Calculated properties

MnBSbO [Pmc21, No. 26] | PBEsol | unit cell volume (Z = 2): 125.8 Å³
AlTeF [P-1, No. 2] | PET-MAD-S 1.6+D3(BJ) (machine-learned potential) | unit cell volume: 135.7 Å³ | number of atoms in the cell: 6
RhAl5 [I4/mcm, No. 140] | SG4 | unit cell volume: 390.6 Å³ | number of atoms in the cell: 24
Rb4Fe3Cl12 [R-3m, No. 166] | r2SCAN+U+rVV10 | unit cell volume (hexagonal axes): 1432 Å³ | number of formula units Z: 3
MnCoPd3Ni3 [P4mm, No. 99] | PBE | unit cell volume (Z = 1): 104.1 Å³
La2AgPb [Fm-3m, No. 225] | PET-OMAD-S (machine-learned potential) | unit cell volume: 464.0 Å³ | number of formula units Z: 4
Ra2LaFeO6 [Fm-3m] | r2SCAN+rVV10 (remark: not the ground state) | unit cell volume: 602.6 Å³ | number of atoms in the cell: 40
IrGe [Pnma, No. 62] | rev-vdW-DF2 | unit cell volume (8 atoms): 126.6 Å³
AuCu5 [Pmmn, No. 59] | PET-OMat-S (machine-learned potential) | unit cell volume: 154.7 Å³ | number of formula units Z: 2
MgPd2Cu [Fm-3m, No. 225] | MACE-MPA-0 (machine-learned potential) | unit cell volume: 235.6 Å³ | number of atoms in the cell: 16 | volume per atom: 14.73 Å³
NaCu2AsTe4 [I-42m] | PET-OMat-S (machine-learned potential) | unit cell volume (Z = 2): 487.3 Å³ | volume per atom: 30.45 Å³
Cd2ZnSe3 [P3m1, No. 156] | Stillinger-Weber (force field) | unit cell volume (Z = 1): 155.4 Å³